{"compound": "Cu2YMg", "space_group": "P6_3/mmc, #194", "method": "GGA-PBEsol", "lowest ω_opt(Γ) (< 0 if imaginary) [cm⁻¹]": 80.37, "directionally averaged linear coefficient of thermal expansion (CTE) at 300 K [×10⁻⁶ K⁻¹]": 15.23, "Grüneisen parameter at 300 K": 1.602, "CP(T = 300 K) [J/(mol K)]": 99.04, "S_298.15 [J/(mol K)]": 145.84}
{"compound": "ordered Ga0.5Al0.5P", "space_group": "P2/m, #10", "method": "r²SCAN", "lowest ω_opt(Γ) (< 0 if imaginary) [cm⁻¹]": 80.52, "directionally averaged linear coefficient of thermal expansion (CTE) at 300 K [×10⁻⁶ K⁻¹]": 4.934, "Grüneisen parameter at 300 K": 0.703, "CP(T = 300 K) [J/(mol K)]": 42.48, "S_298.15 [J/(mol K)]": 46.28}